Simulation summary

[isotropic Eliashberg theory in r²SCAN] yttrium zinc silicide (Y3Zn4Si4) (Immm): Tc (iso. Eliashberg, r2SCAN, incl. any SOC correction) = 0.0 K